Calculated properties

Compound, Symmetry, Case, Functional, Remark, Result, experiment
Ag2CdSnS4, Pc, holes, r2SCAN + SOC, "The undoped crystal's own electrons and holes change the coefficient by 10 μV/K or more up to 10¹⁸ per cm³ at 900 K, and the second set's often at heavier doping and lower temperature too. Those values hang on the gap, and on giving electrons and holes the same relaxation time. r2SCAN usually makes a gap too narrow. HSE06 gives these bands a gap of 1.59 eV", Seebeck coefficient α for a doping density of 1e+18/cm³ at 600 K 688 μV K⁻¹; Seebeck coefficient α for a doping density of 1e+19/cm³ at 600 K 490 μV K⁻¹; Seebeck coefficient α for a doping density of 1e+20/cm³ at 600 K 297 μV K⁻¹; Seebeck coefficient α for a doping density of 1e+21/cm³ at 600 K 126 μV K⁻¹, -
Sr4CrFeO6, C2/m, +0.8% uniaxial strain along [001], HSE06 hybrid DFT, -, calculated bandgap energy 1.82 eV, -
Ga5As3S3, No. 25, -, r2SCAN meta-GGA, -, electron occupation of the 4s subshell per gallium atom 1.0; occupied Ga 4s band center relative to the valence band maximum -7.34 eV; electron occupation of the 4p subshell per gallium atom 1.8; electron occupation of the 4s subshell per arsenic atom 1.4; occupied As 4s band center relative to the valence band maximum -11.04 eV; electron occupation of the 4p subshell per arsenic atom 3.7, -
Ga2Ag7Sr3, No. 166, -, r2SCAN meta-GGA, -, "free-carrier plasma frequency 3.52 eV; Fermi velocity vF (rms) 4.38 ×10⁵ m/s; product of resistivity and mean free path 20.6 ×10⁻¹⁶ Ω m²; plasma frequency along the direction where it is lowest 3.48 eV; ωp,max 3.59 eV; resistivity × MFP along the best axis 20.3 ×10⁻¹⁶ Ω m²", -
ZnSbO2Cl, P21/m, -, r2SCAN + SOC, -, spin splitting of the valence band 0.00 meV; valence-band spin-splitting coefficient α 0.00 eV Å; spin-splitting energy ΔE (CB) 0.00 meV; spin-splitting parameter α of the conduction band 0.00 eV Å, -
Ga2MgY2, No. 127, -, r2SCAN meta-GGA, "metallic, and in good metals electrons carry most of the heat", K/G 1.47; longitudinal acoustic velocity 5.12 km s⁻¹; vt 3.05 km s⁻¹; average acoustic velocity 3.38 km s⁻¹; Debye temperature θD 352 K; minimal lattice thermal conductivity (k_min) 0.77 W m-1 K-1, -
Ba3GeO5, No. 160, -, r2SCAN meta-GGA, -, energy above the convex hull 60 meV atom⁻¹; cohesive energy Ec 5.37 eV atom⁻¹; crystal density 5.35 g/cc, Ba3GeO5 (tetragonal): density = 5.79 g/cm³
YbFr2F4, No. 139, -, r2SCAN meta-GGA, -, visible light transmittance of a 10 nm film 97 %; spectral width of the indefinite-permittivity range 0.00 eV; average interband ε₂ between 800 and 2500 nm 0.25, -
β-selenium dioxide, No. 26, H(i), r2SCAN+rVV10 with HSE06 band edges, "The perfect crystal gains by a distortion that a defect or a carrier set off in another calculation, so it is probably unstable at 0 K, and these numbers are for the undistorted form", trap level Et − Ev (0/+) 3.23 eV; trap depth Ec − Et (0/+) 1.96 eV; trap level Et − Ev (-/0) 3.26 eV; trap depth Ec − Et (-/0) 1.94 eV, -
La2Ag2O2SeS, P4mm, -, r2SCAN meta-GGA, -, ordinary refractive index 2.571; refractive index for polarisation parallel to the c-axis 2.494, -
vertical antimony triiodide/titanium nitride bromide heterostructure of monolayers, -, -, r2SCAN+rVV10 with HSE06 band edges, -, band offset CBM(top layer) − CBM(bottom layer) 1.31 eV, -
GaNiAgSc, No. 186, -, GGA-PBEsol, -, density of states N(E) averaged over approximately EF ± 0.2 eV 0.564 states/eV per atom, -
InNi7Si16, No. 225, "(331) surface plane, spin-restricted", r2SCAN meta-GGA, -, γ_surf 0.84 J m-2, -
Ir6CoV3, No. 11, -, r2SCAN meta-GGA, -, calculated bandgap energy 0.00 eV, -
Zn5Cu6Hf, No. 65, -, r2SCAN meta-GGA, -, imaginary dielectric function ε2 (interband only) at 3 eV 12; imaginary dielectric function ε2 (interband only) at 5 eV 7.2, -
HfAu3NaTe4, No. 215, "biaxial ε∥ = +2.4%, (001) plane", HSE06 hybrid DFT, -, calculated bandgap energy 1.19 eV, -